Calculated properties

* Pb4O(BO3)(PO4) (space group P2_1/c), electron trapped by its own lattice distortion: DFT-r2SCAN trapping energy E_trap 0.60 eV, level position below the CBM 2.06 eV, lattice deformation energy 1.46 eV, hopping activation energy Ea 0.35 eV
* chalcopyrite LiAlTe2, hole self-trapping: r²SCAN+rVV10 (remark: no self-trapped carrier was found) trapping energy E_trap 0.00 eV
* K2LiAlP2 (space group Ibam), hole self-trapping: DFT-r2SCAN (remark: no self-trapped carrier was found) trapping energy E_trap 0.00 eV
* MgCdTe2 (space group P-4m2), hole self-trapping: r²SCAN+rVV10 (remark: no self-trapped carrier was found) trapping energy E_trap 0.00 eV